[Hartree-Fock] rhombohedral InCs₃Cl₆ (R3̄): unit cell volume (hexagonal axes) = 1252 Å³, number of formula units Z = 3, volume per atom = 41.72 Å³
[SevenNet-0 (machine-learned potential)] orthorhombic ordered NiGe₀.₅Si₀.₅ (Pmn2₁): cell volume = 103.2 Å³, number of atoms in the cell = 8
[PBE+U] orthorhombic FeMgRbF₆ (Imma): conventional cell volume (Z = 4) = 567.7 Å³
[HSE] tetragonal Al₆AgTi (P4/mmm): volume of the unit cell (Z = 1) = 129.4 Å³, volume per atom = 16.18 Å³
[GGA-PBEsol] monoclinic ordered Al₀.₈Ga₀.₂P₀.₄As₀.₆ (Cm): cell volume (20 atoms) = 436.9 Å³
[CHGNet 0.3.0 (machine-learned potential)] cubic BaF2 (Fm-3m): conventional cell volume (12 atoms) = 246.7 Å³, volume per atom = 20.55 Å³
[r²SCAN] orthorhombic GaMnSi (Imma): unit-cell volume = 180.8 Å³, number of atoms in the cell = 12
[r²SCAN] monoclinic Rh₇Zr₃Si₄ (C2/m): unit cell volume = 423.4 Å³, number of formula units Z = 2, volume per atom = 15.12 Å³
[r²SCAN] monoclinic HgZn₂MgSTe₃ (Pm): unit cell volume = 231.6 Å³, number of formula units Z = 1
[PET-OMat-S (machine-learned potential)] monoclinic ordered BaGa₂Te₂.₅Se₁.₅ (Pm): unit cell volume = 482.6 Å³, number of atoms in the cell = 14, volume per atom = 34.47 Å³
[r²SCAN] cubic GaRh₂Sc (Fm3̄m): cell volume V (Z = 4) = 236.5 Å³
[r²SCAN] orthorhombic Sn₃Ge₅C₂ (Imm2): unit cell volume = 423.5 Å³, number of formula units Z = 2
[r²SCAN] rhombohedral ordered Mg₀.₅Hg₀.₅Se₀.₅S₀.₅ (R3m): unit-cell volume (hexagonal axes, 12 atoms) = 312.1 Å³
[r²SCAN] monoclinic ZnPt₂Pd (P2₁/m): unit-cell volume (Z = 2) = 117.8 Å³
[GGA-PBE] orthorhombic ruthenium tetraboride (Pnnm): volume of the conventional unit cell = 82.47 Å³, number of formula units Z = 2
[rigid-ion Morse (force field)] tetragonal ordered Zr₀.₅Ti₀.₅O₂ (I4̄m2): volume of the unit cell (12 atoms) = 155.0 Å³, volume per atom = 12.91 Å³
[GGA-PBEsol] cubic BiSnCu₄ (F4̄3m): volume of the conventional unit cell = 382.0 Å³, number of atoms in the cell = 24
[r2SCAN+rVV10] monoclinic InNaCl₂ (Cm): volume of the conventional unit cell (24 atoms) = 633.6 Å³
[GGA-PBEsol] ZnGa2SeS3 (Cm): unit cell volume (Z = 2) = 294.7 Å³
[r²SCAN] trigonal Na₃AlB₂O₆ (P3̄): unit-cell volume (12 atoms) = 125.2 Å³
[revTPSS] tetragonal ordered In₀.₅Al₀.₅Sb (P4̄m2): unit cell volume = 257.2 Å³, number of atoms in the cell = 8
[r²SCAN] orthorhombic Ag₂GeSeS₂ (Cmc2₁): volume of the conventional unit cell = 565.0 Å³, number of atoms in the cell = 24, volume per atom = 23.54 Å³
[r²SCAN] orthorhombic Nb₄B (Pmc2₁): unit cell volume = 1229 Å³, number of formula units Z = 16, volume per atom = 15.36 Å³
[r²SCAN] tetragonal Zr₄Ca₃BaO₁₂ (P4/mmm): unit cell volume = 282.8 Å³, number of formula units Z = 1, volume per atom = 14.14 Å³
[DFT-LDA] ScNbCo2Sb2 (R3m): cell volume V (hexagonal axes, 18 atoms) = 307.1 Å³
[r²SCAN] tetragonal CuCaSF (P4/nmm): unit cell volume = 120.0 Å³, number of atoms in the cell = 8
[r2SCAN+U] orthorhombic MoNbO₄ (Pbcn): cell volume V = 278.6 Å³, number of atoms in the cell = 24
[r2SCAN+rVV10] cubic Al₅AgS₈ (F4̄3m): unit-cell volume = 1028 Å³, number of atoms in the cell = 56
[GGA-PBEsol] tetragonal HfBaN₂ (I4̄2d): cell volume V (Z = 4) = 299.3 Å³
[PET-OMat-S (machine-learned potential)] HfZrSn2S8 (C222): cell volume = 631.3 Å³, number of formula units Z = 2
[OFR2] hexagonal GaMg₇ (P6̄m2): unit cell volume (Z = 1) = 166.6 Å³
[PET-OMat-S (machine-learned potential)] Mg2Ni8ZnAu (P-4m2): cell volume V = 153.7 Å³, number of atoms in the cell = 12, volume per atom = 12.81 Å³